Simulation summary

Rb3Bi3Te2SSe3 (Cm) by hybrid DFT (HSE06) → mean distance between the rubidium site and the 6 closest atoms 3.522 Å